Ir₄La₂Ge₃Si in P4̄m2, No. 115
functional: r²SCAN
distance between the nearest iridium and germanium atoms: 2.47 angstrom
distance between the nearest iridium and silicon atoms: 2.47 angstrom
distance between the nearest lanthanum and germanium atoms: 3.25 angstrom

C12H10Br3N2Sb in P-1
functional: r2SCAN+rVV10
elastic shear modulus: 7.3 GPa
tensile modulus: 19.2 GPa
Poisson's ratio: 0.32
theoretical density: 2.52 g cm⁻³
K: 12.3 GPa
universal anisotropy index A^U: 14

yttrium palladium germanide (Y₆PdGe₂) in P6̄2m, No. 189
functional: r²SCAN
on-site magnetic moment m_Pd: 0.07 Bohr magnetons
on-site magnetic moment m_Ge: -0.07 Bohr magnetons

ordered V₃Sn₀.₇₅Si₀.₂₅ in Pmmm, No. 47
functional: r²SCAN
average Bader volume per V atom: 12.5 Å³
average Bader volume per Sn atom: 22.2 Å³
average Bader volume per Si atom: 18.2 Å³